1. La2S2Se in Immm: optB88-vdW unit cell volume 335.9 Å³, number of atoms in the cell 10
2. Cu2In3 in P-3m1: N12 conventional cell volume (Z = 1) 96.64 Å³